Simulation summary

Q: What does r2SCAN with spin–orbit coupling give for SrGa2Br8 (C2/m)?
A: The valence spin splitting is 0.00 meV, the valence spin splitting coefficient α is 0.00 eV Å, the conduction spin splitting is 0.00 meV and the conduction spin splitting coefficient α is 0.00 eV Å.

Task: estimate the DFT (r2SCAN) result for SrCaPtCu (F-43m).
Answer: volume 23.3 Å³/atom

Task: estimate the DFT (r2SCAN) result for the (221) surface of cubic strontium nickelate.
Answer: work function 5.22 eV

Q: What does rVV10 give for NbTi2Sn2S10 (C2/m)?
A: The energy of formation is -0.96 eV/atom.